First-principles data

Compound, Space group, Case, Theory, Result
CsF4V, P2/c, at T = 300 K, r²SCAN+U, a-axis lattice thermal conductivity of a single 100 nm grain 1.7 W/m·K; κL ∥ b (within one 100 nm grain) 0.66 W/m·K; κL along c in a single 100 nm grain 1.8 W/m·K
Mg12ScY3, P4/mmm, -, DFT (r2SCAN), Y 4d PDOS at EF (states/eV/Y atom) 2.06; Sc 3d PDOS at EF (states/eV/Sc atom) 2.03
ErTl, Pm-3m, -, DFT (r2SCAN), modulus of elasticity in shear 19.2 GPa; Young's modulus of elasticity 52.4 GPa; negative ratio of transverse to axial strain 0.36; crystallographic density Dx 11.8 g/cc; bulk modulus −V(∂P/∂V) 63.8 GPa; universal anisotropy 3.1
BaCCuF2O3, Pbcm, at T = 300 K, DFT (r2SCAN), cubic force at classical thermal amplitudes (% of harmonic) 15; percentage share of four-phonon interactions in the scattering of heat-conducting phonons 11; Wigner coherence term as a percentage of total κL 18